Computed values

Calculations on RhRu3 in Pmmn, no. 59 with r2SCAN yield an E above hull of 13 meV per atom, an E_coh of 6.08 eV/atom, an electronic DOS g(EF) of 0.88 per eV per atom, a bare linear specific-heat coefficient γb of 8.32 mJ/(mol K²) and a calculated density of 12.46 g/cm³.
With r2SCAN, we obtain for Sc9S2 in Cmc21, no. 36 an E above hull of 112 meV per atom, an E_coh of 4.49 eV/atom, an electronic DOS g(EF) of 0.63 per eV per atom, a bare linear specific-heat coefficient γb of 16.2 mJ/(mol K²) and a calculated density of 3.34 g/cm³.